With r2SCAN, quasi-harmonic to first order, at constant pressure, with the electrons' part, if any, we obtain for rhombohedral Eu$_2$Cu$_9$In$_8$ (R-3m) a C$_p$(300 K) from r2SCAN of 486 J/(mol K).
With r2SCAN, quasi-harmonic to first order, at constant pressure, with the electrons' part, if any, we obtain for TiVO3 (R-3) a C$_p$(300 K) from r2SCAN of 95.5 J/(mol K).
With r2SCAN+rVV10, quasi-harmonic to first order, at constant pressure, with the electrons' part, if any, we obtain for HfBi2 (Pnnm) a C$_p$(300 K) from r2SCAN of 75.3 J/(mol K).
When BP (F-43m) is measured, the heat capacity is 7.5 cal/(mol K) (zincblende). Calculations on zinc blende BP with r2SCAN, quasi-harmonic to first order, at constant pressure, with the electrons' part, if any yield a C$_p$(300 K) from r2SCAN of 29.2 J/(mol K).
With r2SCAN, quasi-harmonic to first order, at constant pressure, with the electrons' part, if any, we obtain for rhombohedral Sc$_6$IrO$_{12}$ (R-3) a C$_p$(300 K) from r2SCAN of 363 J/(mol K).
With r2SCAN, quasi-harmonic to first order, at constant pressure, with the electrons' part, if any, we obtain for trigonal LaSiBO$_5$ (P3$_1$) a C$_p$(300 K) from r2SCAN of 124.8 J/(mol K).
Calculations on cubic Ta$_3$Al$_3$C (Fd-3m) with r2SCAN, quasi-harmonic to first order, at constant pressure, with the electrons' part, if any yield a C$_p$(300 K) from r2SCAN of 149.8 J/(mol K).
Calculations on Mg6GaO8 (Fm-3m) with r2SCAN, quasi-harmonic to first order, at constant pressure, with the electrons' part, if any yield a C$_p$(300 K) from r2SCAN of 296 J/(mol K).
With r2SCAN, quasi-harmonic to first order, at constant pressure, with the electrons' part, if any, we obtain for B20 MnGe a C$_p$(300 K) from r2SCAN of 50.2 J/(mol K).
Calculations on Sc2Al (P63/mmc) with r2SCAN, quasi-harmonic to first order, at constant pressure, with the electrons' part, if any yield a C$_p$(300 K) from r2SCAN of 72.0 J/(mol K).
In experiments on ZnSO4 (Pnma), the heat capacity is 99.2 J/(mol K) (298 K). Calculations on tetragonal ZnSO$_4$ (I-4) with r2SCAN, quasi-harmonic to first order, at constant pressure, with the electrons' part, if any yield a C$_p$(300 K) from r2SCAN of 97.8 J/(mol K).
Calculations on rhombohedral Y$_2$Ir$_3$Al (R-3m) with r2SCAN, quasi-harmonic to first order, at constant pressure, with the electrons' part, if any yield a C$_p$(300 K) from r2SCAN of 146.4 J/(mol K).
Calculations on rhombohedral Pd$_4$Al$_3$Ge (R3) with r2SCAN, quasi-harmonic to first order, at constant pressure, with the electrons' part, if any yield a C$_p$(300 K) from r2SCAN of 190.4 J/(mol K).
With r2SCAN, quasi-harmonic to first order, at constant pressure, with the electrons' part, if any, we obtain for rhombohedral ScCr(BO$_3$)$_2$ (R-3) a C$_p$(300 K) from r2SCAN of 153 J/(mol K).
With r2SCAN, quasi-harmonic to first order, at constant pressure, with the electrons' part, if any, we obtain for Ti$_2$GaC MAX phase (P6$_3$/mmc) a C$_p$(300 K) from r2SCAN of 81.2 J/(mol K).
Calculations on Ni3In (P63/mmc) with r2SCAN, quasi-harmonic to first order, at constant pressure, with the electrons' part, if any yield a C$_p$(300 K) from r2SCAN of 98.0 J/(mol K).
Calculations on MnP-type PdSi with r2SCAN, quasi-harmonic to first order, at constant pressure, with the electrons' part, if any yield a C$_p$(300 K) from r2SCAN of 46.6 J/(mol K).
With r2SCAN+rVV10, quasi-harmonic to first order, at constant pressure, with the electrons' part, if any, we obtain for hexagonal Sb$_2$Te (P-3m1) a C$_p$(300 K) from r2SCAN of 74.7 J/(mol K).
With r2SCAN, quasi-harmonic to first order, at constant pressure, with the electrons' part, if any, we obtain for La2NiN2 (I4/mmm) a C$_p$(300 K) from r2SCAN of 111.0 J/(mol K).
Calculations on trigonal YHf$_2$N$_3$ (P-3m1) with r2SCAN, quasi-harmonic to first order, at constant pressure, with the electrons' part, if any yield a C$_p$(300 K) from r2SCAN of 121.8 J/(mol K).
With r2SCAN, quasi-harmonic to first order, at constant pressure, with the electrons' part, if any, we obtain for cubic Nb$_6$BiSb (Pm-3) a C$_p$(300 K) from r2SCAN of 193.6 J/(mol K).
Calculations on cubic V$_3$Cr$_3$C (Fd-3m) with r2SCAN, quasi-harmonic to first order, at constant pressure, with the electrons' part, if any yield a C$_p$(300 K) from r2SCAN of 149.1 J/(mol K).
With r2SCAN, quasi-harmonic to first order, at constant pressure, with the electrons' part, if any, we obtain for hexagonal Zr$_6$Ta$_2$NbC$_2$N$_7$ (P6$_3$mc) a C$_p$(300 K) from r2SCAN of 355 J/(mol K).
Calculations on orthorhombic Zr$_2$NbAl (Cmcm) with r2SCAN, quasi-harmonic to first order, at constant pressure, with the electrons' part, if any yield a C$_p$(300 K) from r2SCAN of 97.2 J/(mol K).